r2SCAN gives TaHgO3 (space group I4_122) a lattice thermal conductivity in its best direction at 300 K by the Boltzmann equation in r2SCAN of 2.54 W/(m K).

r2SCAN predicts that ReEr2B6 (space group Pbam) has an electrons per atom (filled shells, Er 5d) of 2.1, a band centre from the Fermi level (filled shells, Er 5d) of -3.55 eV, an electrons per atom (filled shells, Re 5d) of 5.7, a band centre from the Fermi level (filled shells, Re 5d) of -2.57 eV, an electrons per atom (filled shells, B 2p) of 2.5 and a band centre from the Fermi level (filled shells, B 2p) of -3.95 eV.

r²SCAN with HSE06 band edges gives zirconium substituting for lanthanum (Zr_La) in CuLaOS (space group P4/nmm) a unpaired electrons (charge +1) of 0.00, a unpaired electrons (charge 0) of 1 and a unpaired electrons (charge -1) of 0.00.

r2SCAN predicts that Ca3Ba7 (space group Amm2) has a mean Bader charge (Ba) of 0.28 e and a mean Bader charge (Ca) of -0.64 e.

PBEsol predicts that Al2MgSe4 (space group Fd-3m) has a static dielectric constant of 11.7.

r2SCAN gives InCu4Mg (space group F-43m) a field gradient Vzz (Mg) of 0.00 ×10²¹ V/m², a field gradient Vzz (Cu) of -6.40 ×10²¹ V/m², a field gradient's asymmetry (Cu) of 0.00, a quadrupole coupling size (Cu) of 34.0 MHz, a highest NQR line (Cu) of 17.0 MHz and a field gradient Vzz (In) of 0.00 ×10²¹ V/m².

r²SCAN+rVV10 predicts that Pd(100) on top of Bi2O3(10-1) (remark: this method failed a lab check: work of separation) has a work of separation of 0.965 J/m².

r²SCAN+rVV10 predicts that K2SeO3 (space group P-3) has a Fröhlich coupling α of the electrons of 5.04, a binding of the electrons' large polaron of 200.1 meV, a mass of the electrons' large polaron of 5.165 mₑ, a Fröhlich coupling α of the holes of 7.22, a static permittivity behind the polarons of 5.8 and a mean energy of the longitudinal polar phonons of 37 meV.

r²SCAN+U predicts that CrSiF6 (space group P-1) (600 K) has a median speed (heat carriers along the worst direction) of 2.7 km/s and a median lifetime (heat carriers along the worst direction) of 1.3 ps.

HSE06 gives neutral nickel on the germanium site (Ni_Ge) in Sn2NiSrGe (space group I4mm) (25 atoms/cell) a density of states within about 0.4 eV of the Fermi level of 0.325 states/eV per atom.

r²SCAN+U gives PuKCs2Cl6 (space group P2_1/c) a site moments (Pu) of 4.71 μB.

r²SCAN+SOC predicts that MoTi3Si2 (space group Cmmm) has a density of states within about 0.2 eV of the Fermi level of 0.801 states/eV per atom.

HSE06 gives LaKF4 (space group Pnma) a calculated least direct gap of 9.41 eV and a calculated band gap with spin-orbit coupling of 9.33 eV.

PBEsol + SOC gives CuNiSb2 (space group P-3m1) a resistivity at 300 K (a) of 7.6 μΩ cm and a resistivity at 300 K (c) of 13 μΩ cm.

r2SCAN gives Y4Mg3Ni (space group P4/mmm) (remark: metallic, and in good metals electrons carry most of the heat) a bulk over shear modulus of 2.25, a longitudinal sound speed of 4.45 km/s, a transverse sound speed of 2.35 km/s, a mean sound speed of 2.63 km/s, a Debye temperature of 266 K and a minimum lattice thermal conductivity of 0.59 W/(m K).

r²SCAN+rVV10 with HSE06 band edges gives Te on Hg's site in HgZn3Te4 (space group Pmn21) (in the growth that favours it most) (remark: further charges may be stable) a formation energy with Fermi level at valence band top (charge +2) of 1.23 eV, a formation energy with Fermi level at valence band top (charge +1) of 1.25 eV, a formation energy with Fermi level at valence band top (charge 0) of 1.48 eV, a formation energy with Fermi level at valence band top (charge -1) of 2.70 eV and a formation energy with Fermi level at valence band top (charge -2) of 3.81 eV.

r²SCAN+rVV10 predicts that AgCuIn2Te4 (space group I-42m) has an electron mass (in the ab plane) of 0.055 m_e and an electron mass (along c) of 0.056 m_e.

r²SCAN+rVV10 gives TiAl(110) on top of RuSb2(010) a shortest distance across of 2.63 Å and an interface dipole of -0.45 eV.

r2SCAN gives Tc2MnRbO8 (space group P-3) a resistivity times mean free path along worst axis of 136 ×10⁻¹⁶ Ω m² and a spin polarisation of current of -100 %.

r2SCAN gives Al3NiY3Ge2 (space group P-62m) an interband ε2 (3 eV) of 17 and an interband ε2 (5 eV) of 8.4.

r²SCAN+U predicts that CoBa2TeO6 (space group Fm-3m) (remark: without LO-TO splitting) has a highest zone-center phonon frequency of 698 cm⁻¹.

r2SCAN predicts that AlGaRu2 (space group Fm-3m) (remark: without LO-TO splitting) has a highest zone-center phonon frequency of 322 cm⁻¹.

r²SCAN+U gives NpNiPb2O8 (space group Cmmm) an electron mass (along c) of 1.1 m_e, an electron mass (along a) of 1.5 m_e and an electron mass (along b) of 3.8 m_e.

r²SCAN+rVV10 gives C14H12N2O2 (space group Pc) a formation energy of -0.12 eV per atom.